Task: estimate the DFT-r2SCAN result for ErAlO3 [P63/mmc].
Answer: mean atomic volume 11 Å3/atom

Task: estimate the DFT-r2SCAN result for MgAl3 [Pm-3m].
Answer: mean atomic volume 17 Å3/atom